First-principles data

Sc3Se4 (I4/mmm) by r2SCAN -> unit cell volume 315.6 Å³, number of atoms in the cell 14
rhombohedral KLiPb2Te3 (R3m) by r2SCAN -> cell volume V (hexagonal axes, Z = 3) 716.7 Å³
trigonal Hf2TiC3 (P-3m1) by PET-MAD-S 1.6 (machine-learned potential) -> unit cell volume 70.53 Å³, number of atoms in the cell 6, volume per atom 11.75 Å³
bcc barium metal by PBEsol -> conventional cell volume (2 atoms) 116.0 Å³
monoclinic boron monosulfide (P2/m) by optB86b-vdW -> volume of the unit cell (8 atoms) 114.7 Å³, volume per atom 14.34 Å³
Sc6Au5Ga (Cmmm) by r2SCAN -> volume of the conventional unit cell (24 atoms) 463.7 Å³
trigonal Pb2CdSnSe4 (P3m1) by PET-MAD-S 1.6 (machine-learned potential) -> unit-cell volume 286.1 Å³, number of atoms in the cell 8
trigonal SrAg2Se2 (P-3m1) by r²SCAN+D4 -> unit cell volume (5 atoms) 122.5 Å³, volume per atom 24.50 Å³
trigonal GaB3N2P2 (P3m1) by rev-vdW-DF2 -> cell volume 112.7 Å³, number of formula units Z 1
orthorhombic Ca2Ni4In3 (Cmce) by r2SCAN -> unit-cell volume (36 atoms) 656.3 Å³
NbTiCN (R3m) by revPBE -> unit cell volume (hexagonal axes) 128.1 Å³, number of formula units Z 3
tetragonal MnGe2 (I4/mcm) by r2SCAN -> unit cell volume (Z = 4) 182.4 Å³, volume per atom 15.20 Å³
rhombohedral Ti3O (R-3c) by SevenNet-l3i5 (machine-learned potential) -> unit cell volume (hexagonal axes) 334.4 Å³, number of formula units Z 6
monoclinic BaSr2S3 (C2/c) by rev-vdW-DF2 -> volume of the unit cell 709.9 Å³, number of formula units Z 4
tetragonal KInF2Cl2 (P4/mmm) by PET-MAD-S 1.6 (machine-learned potential) -> unit cell volume (Z = 1) 141.4 Å³
trigonal Tm2O2(CN2) (P-3m1) by r²SCAN+rVV10 -> unit cell volume 91.56 Å³, number of atoms in the cell 7